First-principles data

compound	symmetry	case	theory	linear thermal expansion at 300 K in dynamics under a universal potential [10⁻⁶/K]
Li2Sc3AsS4	R-3m	temperature: 2400	PET-MAD, by classical dynamics at 300 K	20.3